Simulation summary

Q: What does Boltzmann equation in r²SCAN give for half-Heusler HfPtGe [F-43m] (temperature: 300)?
A: The isotropic average of the lattice thermal conductivity at 300 K at the r2SCAN level is 18.6 W m⁻¹ K⁻¹, the r2SCAN BTE phonon thermal conductivity κph in the direction of poorest heat conduction at 300 K is 18.57 W m⁻¹ K⁻¹, the r2SCAN Boltzmann-transport lattice thermal conductivity anisotropy (highest/lowest direction) at 300 K is 1.00, the r2SCAN BTE mode-averaged phonon linewidth normalized by frequency at 300 K is 0.36 % and the fraction of the phonon thermal conductivity carried by interband tunneling at 300 K (r2SCAN BTE) is 0.56 %.